DFT results

Crystal & Space group & Case & Functional & Remark & Result \\
\hline
Y3Cu4Ge4 & Immm & (100) surface, ending in Y3Cu4Ge4 over Y3Cu4Ge4 & DFT (r2SCAN) & - & tensile surface stress averaged over directions 1.5 N/m \\
In3Al2P5 & R3m & -3% biaxial strain in the (11-20) plane & DFT (r2SCAN) & - & volume 22.6 Å³ per atom \\
ZrSeTe & C2 & - & r²SCAN+D3(BJ) & - & theoretical band gap 0.00 eV \\
La$_6$Sn$_2$NO & Fm$\bar{3}$m & substitutional carbon impurity at the nitrogen site, 1-in-4 replacement & mBEEF & - & density of states within about 0.4 eV of the Fermi level 0.744 states/eV per atom \\
Cs$_3$SbSeS$_3$ & R3c & - & r²SCAN+rVV10 & - & mean Bader basin volume (Cs) 38.8 Å³; mean Bader basin volume (Sb) 20.1 Å³; mean Bader basin volume (Se) 42.5 Å³; mean Bader basin volume (S) 37.5 Å³ \\
β-gallia & - & defect pair of a substitutional sulfur impurity at the oxygen site and a hydrogen interstitial defect & hybrid DFT (HSE06) & at or just beyond a band edge in HSE06 & transition level above valence band (+1/-1) 4.54 eV; transition level below conduction band (+1/-1) -0.36 eV \\
K2BaS12O12 & P2/c & - & DFT (r2SCAN) & - & formation energy -1.29 eV per atom \\
Ag$_2$AuPSe$_4$ & I$\bar{4}$ & - & r²SCAN+rVV10 & - & electron effective mass 0.07 electron masses \\